Simulation summary

## CsSnICl2 (P2_1/m)
r2SCAN+rVV10 results
unit cell volume: 374.8 Å³
number of formula units Z: 2